Simulation summary

crystal, symmetry, theory, remark, result
triclinic mercury thallium telluride Hg2Tl6Te3, "P-1, no. 2", r2SCAN+rVV10, -, density of states at the Fermi energy 0.091 per eV per atom
orthorhombic tantalum niobium oxide Ta2Nb3O12, "Pbcn, no. 60", r2SCAN, -, principal EFG component Vzz at the Ta site 3.86 ×10²¹ V/m²; asymmetry parameter η of the Ta EFG tensor 0.32; absolute value of eQV_zz/h at the tantalum nucleus 296 MHz; highest ν_NQR(Ta) 62.7 MHz
monoclinic calcium cerium fluoride Ca2CeF8, "C2/m, no. 12", r2SCAN, -, formation energy -4.10 eV atom⁻¹
a-Co71Ta20Zr9, -, r2SCAN, a learned potential made the glass; this method failed its lab check, vibrational thermal conductivity at 300 K 0.63 W m⁻¹ K⁻¹
cubic V-Cr-Ru compound V2CrRu, "Fm-3m, no. 225", r2SCAN, -, "vanadium 3d occupation number per atom 3.8; vanadium 3d band centre (filled states only, Fermi level at zero) -2.31 eV; chromium 3d occupation number per atom 5.2; chromium 3d band centre (filled states only, Fermi level at zero) -2.09 eV; ruthenium 4d occupation number per atom 7.3; ruthenium 4d band centre (filled states only, Fermi level at zero) -3.60 eV"
trigonal tin selenide Sn5Se7, "P-3m1, no. 164", rev-vdW-DF2, -, atomic volume 26.4 Å3/atom
IrO2(100) (P42/mnm) on a Si3Ge(112) (P-4m2) [diamond structure (110)] substrate, -, r2SCAN+rVV10, -, shortest nearest-neighbour distance across the interface 1.67 Å; interfacial dipole energy 1.08 eV
DL-alanine (C3H7NO2), -, r2SCAN+rVV10, -, nitrogen 2p occupation number per atom 4.0; normalized first moment of the occupied N 2p projected density of states about the VBM -6.73 eV
GaP3O9, P21/c, r2SCAN, -, Pugh ratio (K/G) 1.42; longitudinal wave speed cL 6.43 km s⁻¹; transverse wave speed cT 3.88 km s⁻¹; Debye-averaged speed of sound 4.29 km s⁻¹; characteristic Debye temperature Θ 523 K; minimum lattice thermal conductivity κ_min 1.3 W m⁻¹ K⁻¹
rhombohedral cesium lithium magnesium hydride CsLiMgH4, "R3m, no. 160", "PET-MAD, harmonic, on a structure that the potential relaxed and DFT didn't", -, "MLIP-predicted lowest ω_opt(Γ) (< 0 if imaginary) 50 1/cm; ML-potential frequency of the top Gamma-point phonon excluding the LO shift 1360 1/cm; phonon ω_min over cell-doubling q (ML potential, < 0 if imaginary) 27 1/cm; largest imaginary phonon frequency from a machine-learning potential (given as negative, 0 if none) 0 1/cm; phonon ω_max (MLIP) 1360 1/cm; MLIP-predicted mean phonon wavenumber 578 1/cm"
Pd2Au2Zn3, C2/m, r2SCAN, -, formation energy -0.37 eV atom⁻¹
monoclinic barium lead sulfide BaPbS2, "Pm, no. 6", PBEsol, -, theoretical electronic band gap 1.18 eV